Computed values

formula, symmetry, system, theory, ω at 50% κph accumulation [cm⁻¹], ω at 90% κph accumulation [cm⁻¹]
PrEr₃S₆ (praseodymium erbium sulfide), "P2₁/m, monoclinic", temp. 600 K, r²SCAN, 44, 104